Computed values

amorphous Si75Al25 oxynitride with 13% N by r2SCAN with HSE06's shift (remark: a learned potential made the glass) -> theoretical E_Tauc 6.030 eV, real part of the refractive index at 633 nm 1.565
amorphous Hf75Sr25 oxynitride with 27% N by r2SCAN with HSE06's shift (remark: a learned potential made the glass) -> theoretical E_Tauc 3.563 eV, real part of the refractive index at 633 nm 2.159
a-Al0.57Ca0.43O1.285 by r2SCAN with HSE06's shift (remark: a learned potential made the glass) -> theoretical E_Tauc 5.410 eV, real part of the refractive index at 633 nm 1.700
amorphous Zn44Si30W20Sn6 oxide by r2SCAN with HSE06's shift (remark: a learned potential made the glass) -> theoretical E_Tauc 4.31 eV, real part of the refractive index at 633 nm 1.798
a-Ta0.58Al0.28Bi0.08Ti0.06O2.11 by r2SCAN with HSE06's shift (remark: a learned potential made the glass) -> theoretical E_Tauc 4.49 eV, real part of the refractive index at 633 nm 2.050
a-Sb10Se63Si27 by r2SCAN with HSE06's shift (remark: a learned potential made the glass; this method failed a lab check: Tauc gap, between like materials) -> theoretical E_Tauc 2.064 eV
a-Si0.41Na0.32Al0.27O1.385 by r2SCAN with HSE06's shift (remark: a learned potential made the glass) -> theoretical E_Tauc 5.718 eV, real part of the refractive index at 633 nm 1.511
amorphous Ta75Ti25 oxide by r2SCAN with HSE06's shift (remark: a learned potential made the glass) -> theoretical E_Tauc 4.356 eV, real part of the refractive index at 633 nm 2.172
a-B0.7Si0.22Na0.08O1.53 by r2SCAN with HSE06's shift (remark: a learned potential made the glass) -> theoretical E_Tauc 7.647 eV, real part of the refractive index at 633 nm 1.492